Calculated properties

Compound & Space group & System & Method & Remark & Result & expt. \\
\hline
HfZrAu2Ga2 & P-6m2 & - & r²SCAN & - & calculated band gap with spin-orbit coupling 0.00 eV & - \\
MgZrAgIn & Pmmm & - & r²SCAN & - & resistivity times mean free path along worst axis 20.7 ×10⁻¹⁶ Ω m² & - \\
Ti2W & Cmcm & - & r2SCAN+SOC & - & density of states within about 0.2 eV of the Fermi level 1.171 states/eV per atom & - \\
MnNi3 & I4/mmm & - & r²SCAN & - & site moments (Mn) 3.53 μB & MnNi3 (Pm-3m): ordered moment = 3.18 μB (powder, for Mn, ordered, W = 0.905, neutron diffraction) \\
LaY5Rh6 & Immm & - & r²SCAN & - & states at the Fermi level 0.51 per eV per atom & - \\
SrVHTeO6 & P21/c & at 300 K & r²SCAN & - & frequency below which heat is carried in 100 nm grains (50%) 50 cm-1; frequency below which heat is carried in 100 nm grains (90%) 258 cm-1 & - \\
La(H2PO2)3·H2O & P-1 & - & r2SCAN+rVV10 & - & energy above hull 54 meV/atom; cohesive energy 4.35 eV/atom; density 2.69 g/cm³ & - \\
BaLa5Sb6 & C2/m & - & r2SCAN+rVV10 & - & resistivity times mean free path along worst axis 39.8 ×10⁻¹⁶ Ω m² & - \\
2H-copper gallium oxide & - & neutral gallium antisite on the copper site (Ga_Cu), 32-atom supercell, referenced to the pure elements & r²SCAN & - & formation energy 0.44 eV & - \\
PbSi3 & P3m1 & - & HSE & - & density of states within about 0.4 eV of the Fermi level 0.126 states/eV per atom & - \\
Pd7In3 & C2/m & - & r²SCAN & - & shear modulus 49.0 GPa; Young's modulus 133 GPa; Poisson ratio 0.35; density 11.1 g/cm³; hydrostatic bulk modulus 152 GPa; universal anisotropy index 0.80 & - \\
Sr2Ca2BiSbO & I4mm & - & r2SCAN+rVV10 shifted to the HSE06 gap & - & refractive index at long wavelengths 2.79; electronic permittivity 7.81; refractive index at 589 nm 3.25; birefringence at long wavelengths 0.100; birefringence at 589 nm 0.103; onset of direct absorption at 1 per μm 1.48 eV & - \\
Ba2TiPtO6 & Fm-3m & - & PET-OMAD-S (machine-learned potential) & - & bulk modulus 175 GPa & - \\
SrFe2F6 & C2/m & - & r2SCAN+U & - & energy above hull 49 meV/atom; density 3.75 g/cm³ & - \\
Rb4K2OTe2 & I4/mmm & - & r²SCAN & - & formation energy -1.19 eV per atom & - \\
Hf-Al-O-N glass (cation ratio Hf:Al = 89:11, N/(N+O) = 0.05) & - & - & r2SCAN+rVV10 & a learned potential made the glass & harmonic heat capacity (500 K) 0.333 J/(g K); harmonic heat capacity (600 K) 0.345 J/(g K) & - \\
CuAlF5 & Immm & - & HSE & - & lowest optical phonon at the zone centre (negative if imaginary) 21.34 cm⁻¹ & - \\
Mo3S4Se2 & Cm & at 2 gigapascals & rev-vdW-DF2 & - & volume 17.9 Å³ per atom & - \\
BiInV2O8 & P-3m1 & - & r2SCAN shifted to the HSE06 gap & - & refractive index at long wavelengths 2.07; electronic permittivity 4.29; refractive index at 589 nm 2.14; birefringence at long wavelengths 0.090; birefringence at 589 nm 0.079; Abbe number 22 & - \\
Sc4Zn2InGa & R-3m & - & r²SCAN & - & field gradient Vzz (Zn) -0.01 ×10²¹ V/m²; field gradient Vzz (In) 0.20 ×10²¹ V/m²; field gradient's asymmetry (In) 0.00; quadrupole coupling size (In) 3.70 MHz; highest NQR line (In) 0.617 MHz; field gradient Vzz (Ga) -0.22 ×10²¹ V/m² & - \\
AgAlTeSe & I212121 & - & a fit to the RPA's screening (on r2SCAN's bands) & - & inverse range of the screening 1.19 Å⁻¹ & - \\
ytterbium(II) bromide & Pnnm & - & HSE & - & calculated band gap 3.14 eV & - \\
gamma-tungstic oxide & - & W 4f, reference: tungsten, in space group 229 & r²SCAN & - & binding energy from the valence band top 33.04 eV; binding energy shift 1.64 eV; initial state part of the shift 0.19 eV; screening part of the shift 1.45 eV & - \\
Pb2VOF6 & C2/c & - & r2SCAN+U & - & energy above hull 0.0 meV/atom; density 6.72 g/cm³; formation energy with spin-orbit coupling -2.651 eV/atom & - \\
Sr2V3O9 & Cc & - & r²SCAN & - & largest atomic moment 0.68 μB; magnetisation 0.00 T; lead of parallel spins over the best other order -6 meV per magnetic atom & - \\
cobalt(II) phosphide & P-4m2 & - & r²SCAN & - & states at the Fermi level per eV per atom of its element (Co 3d) 0.90; states at the Fermi level per eV per atom of its element (P 3p) 0.19 & - \\
Sr3Au4Sn2 & C2/m & tin-119 Mössbauer spectra & r²SCAN & - & isomer shift against CaSnO3 or SnO2 (Sn) 2.03 mm/s; quadrupole splitting (Sn) -1.28 mm/s; field gradient Vzz (Sn) 14.8 ×10²¹ V/m²; field gradient's asymmetry (Sn) 0.49 & - \\
NaCuO & I4/mmm & - & r²SCAN & - & gap slope with pressure 31.5 meV/GPa; calculated gap slope with log volume -1.64 eV; calculated least direct gap slope with log volume -1.46 eV; hydrostatic bulk modulus 51.9 GPa & - \\
Y3Bi2As & P-3m1 & - & r2SCAN+rVV10 & - & calculated band gap with spin-orbit coupling 0.00 eV & - \\
Ca5CoO6 & C2/m & (111) face, terminated by Ca2O2 over CaCoO2, from the bulk band edges & HSE & - & surface ionization energy 4.50 eV & - \\
LaRh2SnGe & P4/nmm & - & r²SCAN & - & mean Bader charge (La) 1.61 e; mean Bader charge (Rh) -0.90 e; mean Bader charge (Sn) 0.20 e; mean Bader charge (Ge) -0.01 e & - \\
Cs2H3AsSeO8 & P-1 & - & HSE & - & calculated band gap 6.08 eV & - \\